Computed values

- chalcopyrite ZnGeAs₂: PET-MAD scaled to r2SCAN+rVV10, in a cluster expansion on structures that the potential relaxed and DFT didn't order–disorder transition temperature 1625 K, DFT-scaled temperature for complete loss of chemical long-range order from an MLIP cluster expansion (CE) 1681 K, antisite fraction at 1000 K (MLIP cluster expansion scaled to DFT) 0.0 %, DFT-scaled ordering energy (ML potential cluster expansion) 85 meV atom⁻¹